Calculated properties

Formula  Symmetry  Method  Magnetic moment per formula unit [μB]
Fe2P-type Pd2Ge  -  revTPSS  0.00
monoclinic AgMg6GaSe8  Cm  HSE06  0.00